ferroelectric LiNbO3 (R3c)
functional: PET-OMat-S+D3(BJ) (machine-learned potential)
unit cell volume (hexagonal axes, Z = 6): 321.6 Å³